{"compound": "Mg2SiSe4", "space_group": "Fd-3m, cubic", "method": "PET-OMAD-S+D3(BJ) (machine-learned potential)", "lowest optical phonon at the zone centre (negative if imaginary) [cm⁻¹]": 68.44}
{"compound": "TiTaCN", "space_group": "P3m1", "method": "PET-OMat-S (machine-learned potential)", "lowest optical phonon at the zone centre (negative if imaginary) [cm⁻¹]": 168.7}
{"compound": "TiBr2", "space_group": "Fm-3m", "method": "CHGNet 0.3.0 (machine-learned potential)", "lowest optical phonon at the zone centre (negative if imaginary) [cm⁻¹]": 99.61}
{"compound": "BaCu2O2", "space_group": "I4/mmm, tetragonal", "method": "MACE-MPA-0 (machine-learned potential)", "lowest optical phonon at the zone centre (negative if imaginary) [cm⁻¹]": -172.5}
{"compound": "Mo2ZrTiN4", "space_group": "P4mm, tetragonal", "method": "SevenNet-l3i5 (machine-learned potential)", "lowest optical phonon at the zone centre (negative if imaginary) [cm⁻¹]": -133.9}
{"compound": "TaNbN", "space_group": "P4/nmm, tetragonal", "method": "DFT-PBEsol", "lowest optical phonon at the zone centre (negative if imaginary) [cm⁻¹]": 99.98, "resistivity from phonons at 300 K (in the basal plane) [μΩ cm]": 19.48, "resistivity from phonons at 300 K (along c) [μΩ cm]": 77.03, "electron-phonon coupling constant λ": 0.621, "electrons' mean free path at 300 K [nm]": 3.993}
{"compound": "BPSe4", "space_group": "I-4, tetragonal", "method": "DFT-PBE", "lowest optical phonon at the zone centre (negative if imaginary) [cm⁻¹]": 69.56}
{"compound": "GaAlN2", "space_group": "P4/mmm, tetragonal", "system": "[001] axis strained uniaxially by -1%", "method": "DFT-PBEsol", "lowest optical phonon at the zone centre (negative if imaginary) [cm⁻¹]": 220.7, "mean lattice thermal conductivity at 300 K [W/(m K)]": 25.17, "lattice thermal conductivity across the c axis at 300 K [W/(m K)]": 26.35, "lattice thermal conductivity along the c axis at 300 K [W/(m K)]": 22.79, "mean lattice thermal conductivity at 300 K with a single isotope of each element [W/(m K)]": 25.32}
{"compound": "alpha-elemental gallium", "system": "biaxial ε_∥ = +1%, (100) plane", "method": "SevenNet-0 (machine-learned potential)", "remark": "doubtful: it relaxed to a cell whose proportions differ from the given one's by over 8%", "lowest optical phonon at the zone centre (negative if imaginary) [cm⁻¹]": 59.93}
{"compound": "hcp yttrium", "space_group": "P63/mmc, hexagonal", "method": "DFT-PBEsol", "lowest optical phonon at the zone centre (negative if imaginary) [cm⁻¹]": 89.56, "resistivity from phonons at 300 K (along c) [μΩ cm]": 32.77, "electron-phonon coupling constant λ": 0.671, "electrons' mean free path at 300 K [nm]": 2.159, "measured": "resistivity 35.5 μΩ cm (α, single crystal, along c, 298 K), electron–phonon coupling constant 0.3 (α)"}
{"compound": "RuCuAl2", "space_group": "P4/mmm, tetragonal", "method": "PET-OMAD-S (machine-learned potential)", "lowest optical phonon at the zone centre (negative if imaginary) [cm⁻¹]": 148.2}
{"compound": "W4Ti", "space_group": "R-3m, rhombohedral", "method": "EAM (force field)", "lowest optical phonon at the zone centre (negative if imaginary) [cm⁻¹]": 136.6}
{"compound": "HfZrNb2N4", "space_group": "P-6m2, hexagonal", "method": "PET-MAD-S 1.6 (machine-learned potential)", "lowest optical phonon at the zone centre (negative if imaginary) [cm⁻¹]": 102.8}
{"compound": "BAl2P3", "space_group": "P3m1, trigonal", "method": "DFT-PBEsol", "lowest optical phonon at the zone centre (negative if imaginary) [cm⁻¹]": 87.81, "mean lattice thermal conductivity at 300 K [W/(m K)]": 28.64, "lattice thermal conductivity across the c axis at 300 K [W/(m K)]": 28.96, "lattice thermal conductivity along the c axis at 300 K [W/(m K)]": 28.00, "mean lattice thermal conductivity at 300 K with a single isotope of each element [W/(m K)]": 28.76}
{"compound": "ZrTaCu2", "space_group": "P-6m2", "method": "DFT-PBEsol", "lowest optical phonon at the zone centre (negative if imaginary) [cm⁻¹]": 58.92}
{"compound": "WGeC2", "space_group": "R3m", "method": "DFT-PBEsol", "lowest optical phonon at the zone centre (negative if imaginary) [cm⁻¹]": 89.75}
{"compound": "TiTaAl2", "space_group": "I4/mmm", "method": "DFT-PBEsol", "lowest optical phonon at the zone centre (negative if imaginary) [cm⁻¹]": 135.5, "resistivity from phonons at 300 K (in the basal plane) [μΩ cm]": 18.70, "resistivity from phonons at 300 K (along c) [μΩ cm]": 18.91, "electron-phonon coupling constant λ": 0.441, "electrons' mean free path at 300 K [nm]": 6.474}
{"compound": "cuprite red copper oxide", "system": "[001] axis strained uniaxially by +1.5%", "method": "PET-OMat-S (machine-learned potential)", "lowest optical phonon at the zone centre (negative if imaginary) [cm⁻¹]": 44.32}
{"compound": "tetragonal BaO2", "space_group": "I4/mmm", "system": "+3% shear strain between [110] and [001]", "method": "DFT-PBEsol", "lowest optical phonon at the zone centre (negative if imaginary) [cm⁻¹]": 163.0}
{"compound": "CuTaW2", "space_group": "P4mm", "method": "DFT-PBEsol", "lowest optical phonon at the zone centre (negative if imaginary) [cm⁻¹]": 115.9, "resistivity from phonons at 300 K (in the basal plane) [μΩ cm]": 15.14, "resistivity from phonons at 300 K (along c) [μΩ cm]": 15.97, "electron-phonon coupling constant λ": 0.208, "electrons' mean free path at 300 K [nm]": 12.78}
{"compound": "SnSiGe2", "space_group": "P3m1, trigonal", "system": "[11-20] axis strained uniaxially by +2.4%", "method": "GFN1-xTB (tight binding)", "lowest optical phonon at the zone centre (negative if imaginary) [cm⁻¹]": 29.66}
{"compound": "HfRuPtSi2", "space_group": "I-4m2, tetragonal", "method": "DFT-r2SCAN", "lowest optical phonon at the zone centre (negative if imaginary) [cm⁻¹]": 80.24}
{"compound": "wurtzite gallium mononitride", "space_group": "P63mc, hexagonal", "system": "+1.6% biaxial strain parallel to (11-20), zero out-of-plane strain", "method": "DFT-PBEsol", "lowest optical phonon at the zone centre (negative if imaginary) [cm⁻¹]": 136.4, "mean electronic relative permittivity": 6.060, "long-wavelength refractive index (mean over directions)": 2.462, "measured": "unstrained GaN (hexagonal, P63mc): electronic permittivity 5.35 (298 K); unstrained GaN (wurtzite, P63mc): refractive index 2.29 (at 1240 nm)"}
{"compound": "PdNiGeSi", "space_group": "Pmn21", "method": "PET-OMat-S (machine-learned potential)", "lowest optical phonon at the zone centre (negative if imaginary) [cm⁻¹]": 93.10}